- intermetallic HfV2 [P63/mmc, #194]: r2SCAN minimum V–V interatomic distance 2.58 Å, first-neighbor distance r(Hf–V) 2.97 Å
- SrGa2Te2Se2 [Cccm, #66]: HSE06 calculated band gap 1.80 eV